tetragonal Ta-Rh-Pd compound TaRh2Pd (I4/mmm)
functional: r2SCAN
volume of the unit cell: 118.2 Å³
number of atoms in the cell: 8
volume per atom: 14.78 Å³

trigonal CaK2Se2 (calcium potassium selenide) (P-3m1)
functional: PBEsol
volume of the unit cell (Z = 1): 152.7 Å³
volume per atom: 30.54 Å³

YbThNi2Sn (Imm2)
functional: r2SCAN
volume of the unit cell (10 atoms): 205.1 Å³

rhombohedral K2NaNi3H9 (potassium sodium nickel hydride) (R-3m)
functional: r2SCAN
cell volume V (hexagonal axes, Z = 3): 464.4 Å³

tetragonal germanium(IV) sulfide (I-42d)
functional: PBE+D3(BJ)
cell volume (Z = 4): 274.7 Å³

Ca4Ag16Bi3Sb (P-43m)
functional: PBEsol
volume of the unit cell (Z = 1): 494.5 Å³

hexagonal Sr-Au-Al compound SrAu2Al3 (P6/mmm)
functional: PET-OMAD-S (machine-learned potential)
unit cell volume: 116.7 Å³
number of formula units Z: 1

tetragonal Y-Bi-Pb compound YBi2Pb (P4/mmm)
functional: PBEsol
unit-cell volume: 114.7 Å³
number of atoms in the cell: 4
volume per atom: 28.67 Å³

InGaN2 (Cm)
functional: SevenNet-l3i5 (machine-learned potential)
unit cell volume: 221.0 Å³
number of formula units Z: 4

orthorhombic YPd4As2 (yttrium palladium arsenide) (Cmmm)
functional: r2SCAN
unit cell volume (14 atoms): 245.4 Å³
volume per atom: 17.53 Å³

orthorhombic Ca-Pd compound CaPd2 (Imma)
functional: PBEsol
conventional cell volume: 235.0 Å³
number of atoms in the cell: 12

tetragonal TlCuSe2 (thallium copper selenide) (I-42d)
functional: rev-vdW-DF2
unit cell volume: 418.4 Å³
number of formula units Z: 4

tetragonal La2CdTe4 (lanthanum cadmium telluride) (I-42d)
functional: PET-MAD-S 1.6 (machine-learned potential)
unit-cell volume (Z = 4): 911.3 Å³

trigonal PtPbBiO6 (platinum lead bismuth oxide) (P312)
functional: optB88-vdW
unit cell volume (9 atoms): 128.9 Å³

Ga2BiAsO8 (Cmmm)
functional: PBEsol
unit cell volume: 256.4 Å³
number of formula units Z: 2

monoclinic Ni-Rh-Zn compound NiRhZn4 (C2/m)
functional: r2SCAN
volume of the conventional unit cell: 154.8 Å³
number of atoms in the cell: 12